DFT results

Ba₇Ca₈Ni(O₂)₁₆ in P1 by PBE0 -> unit-cell volume (48 atoms) 697.0 Å³
B7N3P3As in Imm2 by hybrid DFT (HSE06) -> unit-cell volume (28 atoms) 256.9 Å³, volume per atom 9.175 Å³
Na2InGaSe4 in I-4 by WC -> unit cell volume 449.8 Å³, number of atoms in the cell 16, volume per atom 28.11 Å³
Hf₂WC₃ in P6₃/mmc by DFT (r2SCAN) -> volume of the unit cell 139.1 Å³, number of formula units Z 2, volume per atom 11.59 Å³
In3P2As in C222 by GFN1-xTB (tight binding) -> conventional cell volume 648.6 Å³, number of atoms in the cell 24
Ta2VMnCo2 in C2/m by DFT (r2SCAN) (remark: doubtful) -> volume of the unit cell 160.8 Å³, number of atoms in the cell 12
MgMnCu₂N in P4/mmm by DFT (r2SCAN) -> volume of the unit cell (5 atoms) 62.25 Å³
Au₃Y₃Se₄S₂ in R3 by PET-OMat-S (machine-learned potential) -> cell volume V (hexagonal axes) 961.6 Å³, number of formula units Z 3, volume per atom 26.71 Å³
δ-CsPbI₃ in Pnma by MACE-MPA-0+D3(BJ) (machine-learned potential) -> cell volume (20 atoms) 894.7 Å³, volume per atom 44.74 Å³
Sn5Ge2Si3 in R3m by MACE-MPA-0 (machine-learned potential) -> unit cell volume (hexagonal axes) 841.0 Å³, number of formula units Z 3
Sc₈PTe₃S₃ in R-3m by DFT (r2SCAN) -> cell volume (hexagonal axes, 45 atoms) 994.0 Å³
PtGe₂ in Pnnm by hybrid DFT (HSE06) -> unit cell volume (Z = 2) 105.2 Å³